| Compound | Space group | Method | Result |
|---|---|---|---|
| Sc2InS | R-3m | r2SCAN meta-GGA | cell volume V (hexagonal axes, 12 atoms) 250.5 Å³ |
| B2 AuZn | #221 | DFT (PBE) | cell volume V (2 atoms) 32.41 Å³ |
| trigonal AlSnSe$_3$ | #162 | DFT-LDA | cell volume V 245.5 Å³; number of atoms in the cell 10 |
| tetragonal CdZnSe$_2$ | #115 | SevenNet-l3i5 (machine-learned potential) | cell volume V 106.7 Å³; number of formula units Z 1; volume per atom 26.68 Å³ |
| tetragonal Tc$_3$Al | #123 | r2SCAN meta-GGA | cell volume V 56.20 Å³; number of atoms in the cell 4 |
| wurtzite mercuric selenide | - | r2SCAN meta-GGA | cell volume V 118.4 Å³; number of formula units Z 2; volume per atom 29.59 Å³ |
| orthorhombic CuInAl | #69 | DFT-LDA | cell volume V 396.0 Å³; number of atoms in the cell 24 |
| Ca3STe2 | I4/mmm | r2SCAN meta-GGA | cell volume V (Z = 2) 355.2 Å³; volume per atom 29.60 Å³ |